Simulation summary

BaOsSi [#129] / PBEsol / crystal density: 7.65 g/cm^3 / energy relative to competing phases: -9 meV per atom / total density of states (TDOS) at EF: 0.59 per eV per atom
MgB2C [Cmcm] / r2SCAN / crystal density: 2.54 g/cm^3 / energy relative to competing phases: 129 meV per atom / E_coh: 5.51 eV/atom / total density of states (TDOS) at EF: 0.05 per eV per atom
Ge32Sb30Se19Te19 glass / r²SCAN+rVV10 (remark: a learned potential made the glass) / mass per unit volume: 5.489 g/cm^3 / Young's modulus E: 30.481 GPa / mean coordination number (MCN): 3.037 / average bond length d_avg: 2.674 Å / formation energy relative to the pure elements: 0.014 eV/atom
ScTi2N2 [R-3m] / r2SCAN / crystal density: 4.68 g/cm^3 / energy relative to competing phases: 48 meV per atom / E_coh: 6.29 eV/atom / total density of states (TDOS) at EF: 0.55 per eV per atom
tellurium tetrafluoride [#19] / r²SCAN+rVV10 / crystal density: 4.78 g/cm^3 / energy relative to competing phases: -196 meV per atom / E_coh: 3.48 eV/atom; vs lab value: density 4.22 g/cm³ (orthorhombic, single crystal, pycnometry)
Au6In2Sn [C2/m] / r2SCAN / crystal density: 14.1 g/cm^3
glassy Fe75B20Ni5 / r2SCAN (remark: a learned potential made the glass) / volumetric mass density: 7.41 g/cm^3
40.8Al2O3-52.1HfO2-7TiO2 glass (mol%) / r²SCAN+rVV10 (remark: a learned potential made the glass) / mass per unit volume: 5.939 g/cm^3 / Young's modulus E: 148.419 GPa / mean coordination of the cations: 5.286 / average bond length d_avg: 1.946 Å / formation energy relative to the pure elements: -3.415 eV/atom
57.7MgO-39.2SiO2-3.1Al2O3 glass (mol%) / a learned potential / density (d): 2.731 g/cm^3 / number density of atoms: 81.791 atoms/nm³ / average cation CN: 4.511
Dy2PCl2 [#164] / r2SCAN / crystal density: 5.56 g/cm^3 / energy relative to competing phases: -49 meV per atom / total density of states (TDOS) at EF: 0.23 per eV per atom
TaIrCu2Ni2 [Imm2] / r2SCAN / crystal density: 13.98 g/cm^3 / nearest-neighbor distance averaged over all atoms: 2.466 Å / length of lattice vector a: 4.685 Å / unit-cell edge length b: 4.720 Å / length of lattice vector c: 6.637 Å / Cu–neighbour distance averaged over the 6 closest atoms: 2.347 Å
AgInAsO5 [#139] / r²SCAN+rVV10 / crystal density: 6.33 g/cm^3 / energy relative to competing phases: 305 meV per atom / E_coh: 3.88 eV/atom / total density of states (TDOS) at EF: 0.37 per eV per atom
Pt3S4 [R-3m] / optB86b-vdW / crystal density: 9.51 g/cm^3 / energy relative to competing phases: 69 meV per atom / total density of states (TDOS) at EF: 0.32 per eV per atom
In8Bi7P [#216] / r2SCAN / crystal density: 6.812 g/cm^3 / nearest-neighbor distance averaged over all atoms: 2.820 Å / length of lattice vector a: 13.30 Å / P–neighbour distance averaged over the 4 closest atoms: 2.673 Å / Bi–neighbour distance averaged over the 4 closest atoms: 2.912 Å
Sr2Mo3O8 [#186] / r²SCAN+U / crystal density: 5.57 g/cm^3 / energy relative to competing phases: 214 meV per atom
ScTi4Mn2 [I4/mmm] / PBEsol / crystal density: 5.41 g/cm^3 / energy relative to competing phases: 132 meV per atom / total density of states (TDOS) at EF: 1.20 per eV per atom